Calculated properties

| compound | symmetry | case | theory | result |
|---|---|---|---|---|
| GdZnPO | #166 | evaluated at temperature T = 300 K | r2SCAN | lattice thermal conductivity (a) 9.9 W/(m K); lattice thermal conductivity (b) 9.9 W/(m K); lattice thermal conductivity (c) 5.4 W/(m K) |
| Sr$_{2}$ZnWO$_{6}$ | #14 | evaluated at temperature T = 300 K | r2SCAN | lattice thermal conductivity (a) 2.7 W/(m K); lattice thermal conductivity (b) 2.6 W/(m K); lattice thermal conductivity (c) 2.7 W/(m K) |
| Li2ZnGeO4 | Pc | at 600 K | r2SCAN | lattice thermal conductivity (a) 6.7 W/(m K); lattice thermal conductivity (b) 5.7 W/(m K); lattice thermal conductivity (c) 5.8 W/(m K) |
| Ca$_{2}$MgPtO$_{6}$ | #14 | evaluated at temperature T = 300 K | r2SCAN | lattice thermal conductivity (a) 5.2 W/(m K); lattice thermal conductivity (b) 5.0 W/(m K); lattice thermal conductivity (c) 5.7 W/(m K) |
| ZnGaAlS$_{4}$ | #82 | evaluated at temperature T = 300 K | r2SCAN | lattice thermal conductivity 13 W/(m K); isotopically pure lattice thermal conductivity 14 W/(m K); lattice thermal conductivity in 100 nm grains 5.3 W/(m K); lattice thermal diffusivity 7.6 mm²/s; isochoric heat capacity 1.73 MJ/(m³ K); heat capacity weighted anharmonic linewidth percent of frequency 0.82 |
| h-BN | #194 | evaluated at temperature T = 600 K | r2SCAN+rVV10 | lattice thermal conductivity (a) 190 W/(m K); lattice thermal conductivity (b) 190 W/(m K); lattice thermal conductivity (c) 3.9 W/(m K) |
| K2Li2USe4 | C2/m | at 300 K | r2SCAN+rVV10 | lattice thermal conductivity 2.1 W/(m K); isotopically pure lattice thermal conductivity 2.1 W/(m K); lattice thermal conductivity in 100 nm grains 1.6 W/(m K); lattice thermal diffusivity 1.4 mm²/s; isochoric heat capacity 1.49 MJ/(m³ K); heat capacity weighted anharmonic linewidth percent of frequency 1.6 |
| MgSnF$_{6}$ | #148 | evaluated at temperature T = 600 K | r2SCAN | lattice thermal conductivity (a) 2.7 W/(m K); lattice thermal conductivity (b) 2.7 W/(m K); lattice thermal conductivity (c) 3.7 W/(m K) |
| scheelite-type LiBiF$_{4}$ | - | evaluated at temperature T = 300 K | r2SCAN | lattice thermal conductivity 2.1 W/(m K); isotopically pure lattice thermal conductivity 2.1 W/(m K); lattice thermal conductivity in 100 nm grains 1.7 W/(m K); lattice thermal diffusivity 0.76 mm²/s; isochoric heat capacity 2.79 MJ/(m³ K); heat capacity weighted anharmonic linewidth percent of frequency 6.5 |
| K2Zn4Mn2Si4O15 | Imm2 | at 300 K | r2SCAN+U | lattice thermal conductivity (a) 1.2 W/(m K); lattice thermal conductivity (b) 1.0 W/(m K); lattice thermal conductivity (c) 1.6 W/(m K) |
| YAg$_{2}$InO$_{4}$ | #164 | evaluated at temperature T = 300 K | r2SCAN | lattice thermal conductivity (a) 11 W/(m K); lattice thermal conductivity (b) 11 W/(m K); lattice thermal conductivity (c) 17 W/(m K) |
| MgAl$_{2}$TeSe$_{3}$ | #1 | evaluated at temperature T = 600 K | r2SCAN+rVV10 | lattice thermal conductivity (a) 3.0 W/(m K); lattice thermal conductivity (b) 3.1 W/(m K); lattice thermal conductivity (c) 4.0 W/(m K) |
| AgCrZrS4 | P2/m | at 300 K | r2SCAN | lattice thermal conductivity (a) 1.1 W/(m K); lattice thermal conductivity (b) 2.3 W/(m K); lattice thermal conductivity (c) 0.47 W/(m K) |
| Cs$_{2}$CuMnCl$_{6}$ | #129 | evaluated at temperature T = 300 K | r2SCAN+U+rVV10 | lattice thermal conductivity (a) 0.99 W/(m K); lattice thermal conductivity (b) 0.99 W/(m K); lattice thermal conductivity (c) 0.58 W/(m K) |
| YOS | Cmce | at 600 K | r2SCAN | lattice thermal conductivity (a) 1.9 W/(m K); lattice thermal conductivity (b) 4.3 W/(m K); lattice thermal conductivity (c) 4.0 W/(m K) |
| tetragonal PdS | - | evaluated at temperature T = 600 K | r2SCAN | lattice thermal conductivity (a) 10 W/(m K); lattice thermal conductivity (b) 10 W/(m K); lattice thermal conductivity (c) 8.1 W/(m K) |